According to r2SCAN, Li₂ScAlS₄ (Imma, no. 74) has an energy above the convex hull of 65 meV per atom, an E_coh of 4.51 eV/atom and a mass density of 2.64 g/cm^3.

At the r2SCAN level, YCuMg₁₄O₁₆ (P4/mmm, no. 123) shows an yttrium 4d occupation number per atom of 1.4, a barycentre of the filled part of the Y 4d band referenced to the valence band edge Ev of -7.37 eV, a copper 3d occupation number per atom of 9.9, a barycentre of the filled part of the Cu 3d band referenced to the valence band edge Ev of -1.20 eV, an oxygen 2p occupation number per atom of 5.4 and a barycentre of the filled part of the O 2p band referenced to the valence band edge Ev of -6.01 eV.

At the HSE06 level, the (110) surface plane of Be₂Si₂As₃P (C2, no. 5) (top layer half a layer of As, then Be, from the bulk band edges) shows a conduction band minimum below the vacuum level of 3.60 eV.

At the r²SCAN+rVV10 level, R-3m KLaO2(0001) on Fddd SrN6(001) shows a work per unit area to separate the interface into two free surfaces of 0.164 J/m^2, a minimum distance across the interface d_min of 3.01 angstrom and an interface dipole of -1.79 eV.